compound & space group & theory & modulus of elasticity in shear [GPa] & Young's modulus E [GPa] \\
\hline
lithium hafnium selenide LiHf$_{4}$Se$_{8}$ & R$\bar{3}$m, no. 166 & r²SCAN+rVV10 & 26 & 65 \\